Computed values

When C9H14ClNO6 (C2/c, monoclinic) is calculated with r2SCAN+rVV10, the distance between the nearest hydrogen and oxygen atoms is 0.98 angstrom, the distance between the nearest hydrogen and nitrogen atoms is 1.04 angstrom, the distance between the nearest carbon and hydrogen atoms is 1.08 angstrom, the distance between the nearest carbon and oxygen atoms is 1.23 angstrom, the distance between the nearest carbon and nitrogen atoms is 1.35 angstrom and the d_NN(C–C) is 1.39 angstrom.
When a titanium vacancy (V_Ti) in Ba4PtTi2O10 (Cmce, orthorhombic) is calculated with r2SCAN with HSE06 band edges, the number of unpaired spins in charge state -4 is 0.00.
When ordered SnSe0.5S1.5 (Cm, monoclinic) is calculated with r2SCAN + spin-orbit coupling (remark: The undoped crystal's own electrons and holes change the coefficient by 10 μV/K or more up to 10¹⁸ per cm³ at 900 K, and the second set's often at heavier doping and lower temperature too. Those values hang on the gap, and on giving electrons and holes the same relaxation time. r2SCAN usually makes a gap too narrow. HSE06 gives these bands a gap of 1.79 eV), the intrinsic carrier conc. (T = 900 K) is 7.3e+16 cm^-3.
When FeCo2B3 (Cmcm) is calculated with DFT (r2SCAN), the V/N is 8 Å3/atom.
We ran DFT (r2SCAN) on V2SnC (R-3m, rhombohedral) and found that its V_zz at the V nucleus is 0.15 ×10²¹ V/m², its V-site field-gradient asymmetry parameter is 0.03, its V quadrupolar coupling magnitude is 0.184 MHz, its highest-frequency V NQR line is 0.039 MHz, its V_zz at the Sn nucleus is -27.6 ×10²¹ V/m² and its Sn-site field-gradient asymmetry parameter is 0.00.
When Na3Tl2AcO6 (C2/m) is calculated with r2SCAN shifted to the HSE06 gap, the calculated onset energy in excess of the band gap E_g is 0.60 eV, the optical absorption edge at 10 μm⁻¹ (direct transitions only) is 3.25 eV, the absorption coefficient at 589 nm from direct transitions is 0.00 per μm and the ideal solar cell efficiency for a 0.5 μm thick absorber with direct absorption only is 11.3 %.
We ran r2SCAN+rVV10 on the (112) surface of Rb2Zn3S4 (Ibam) and found that its E_surf is 0.5 J/m².
When C2H2CdIN3S (Pbcn, orthorhombic) is calculated with r2SCAN+rVV10, the effective hole mass for density of states calculations is 12 mₑ, the effective density of states for holes at T = 300 K is 1.1e+21 cm^-3 and the ΔE(VB1–VB2) is 0.00 eV.
We ran DFT (r2SCAN) on Sr2Sb2O2Se3 (C2/m) (remark: has imaginary modes; without LO-TO splitting) and found that its highest-frequency Γ mode without LO–TO splitting is 622 cm^-1.
When NbV2P (Cmcm, orthorhombic) is calculated with DFT (r2SCAN), the ΔE_f is -0.8 eV/atom.
We ran DFT (r2SCAN) on TiCoNi2 (I4/mmm, tetragonal) and found that its real permittivity ε′ at 633 nm is 8.6 and its imaginary part of the dielectric function at 633 nm is 35.
We ran DFT (r2SCAN) on RhAg7 (Fm-3m, cubic) and found that its CIE L* is 90, its CIELAB red-green coordinate a* is -1, its colour coordinate b* is 4 and its C* is 4.